{"formula": "Sn2Mn3", "sg": "#166", "xc": "DFT-r2SCAN", "DOS at EF [per eV per atom]": 0.67}
{"formula": "NpAsSe", "sg": "#11", "xc": "DFT-r2SCAN", "DOS at EF [per eV per atom]": 0.057}
{"formula": "IrY6Sb2", "sg": "#189", "xc": "r²SCAN+rVV10", "DOS at EF [per eV per atom]": 0.43}
{"formula": "Al3Pt4Y2Si", "sg": "#115", "xc": "DFT-r2SCAN", "DOS at EF [per eV per atom]": 0.33}
{"formula": "Pt2YB2", "sg": "#15", "xc": "DFT-r2SCAN", "DOS at EF [per eV per atom]": 0.40}
{"formula": "ZrMgSc", "sg": "#129", "xc": "DFT-r2SCAN", "DOS at EF [per eV per atom]": 0.70}
{"formula": "MnWNbTa", "sg": "#216", "xc": "DFT-r2SCAN", "DOS at EF [per eV per atom]": 0.42}
{"formula": "CdIrAsO6", "sg": "P-31c", "xc": "DFT-r2SCAN", "DOS at EF [per eV per atom]": 0.17}
{"formula": "Pt2LaSi3", "sg": "#139", "xc": "DFT-r2SCAN", "DOS at EF [per eV per atom]": 0.58}
{"formula": "Au5Mg4Sb", "sg": "#123", "xc": "DFT-r2SCAN", "DOS at EF [per eV per atom]": 0.27}
{"formula": "Zn12Cu5La2", "sg": "#166", "xc": "DFT-r2SCAN", "DOS at EF [per eV per atom]": 0.39}
{"formula": "GaRu3Mo2", "sg": "#123", "xc": "DFT-r2SCAN", "DOS at EF [per eV per atom]": 0.83}
{"formula": "PtPd3Ti2", "sg": "#65", "xc": "DFT-r2SCAN", "DOS at EF [per eV per atom]": 0.48}
{"formula": "Ni3Te4Se2", "sg": "C2/m", "xc": "DFT-r2SCAN", "DOS at EF [per eV per atom]": 0.52}
{"formula": "In12PtY4", "sg": "#229", "xc": "DFT-r2SCAN", "DOS at EF [per eV per atom]": 0.22}
{"formula": "La4AgAl", "sg": "P21/m", "xc": "DFT-r2SCAN", "DOS at EF [per eV per atom]": 1.13}
{"formula": "Zn2RuY8", "sg": "#12", "xc": "DFT-r2SCAN", "DOS at EF [per eV per atom]": 0.53}
{"formula": "AuKTe", "sg": "#194", "xc": "r²SCAN+rVV10", "DOS at EF [per eV per atom]": 0.019}
{"formula": "BiPt4Ba2Sb3", "sg": "#115", "xc": "r²SCAN+rVV10", "DOS at EF [per eV per atom]": 0.47}
{"formula": "Rh4NbZr5", "sg": "#123", "xc": "DFT-r2SCAN", "DOS at EF [per eV per atom]": 0.78}
{"formula": "SnAuDy", "sg": "#186", "xc": "DFT-r2SCAN", "DOS at EF [per eV per atom]": 0.12}
{"formula": "Ru6Zr2C", "sg": "#225", "xc": "DFT-r2SCAN", "DOS at EF [per eV per atom]": 0.69}
{"formula": "SnIn2AgBa", "sg": "#107", "xc": "DFT-r2SCAN", "DOS at EF [per eV per atom]": 0.23}
{"formula": "Ga2CuCa8", "sg": "#12", "xc": "DFT-r2SCAN", "DOS at EF [per eV per atom]": 0.63}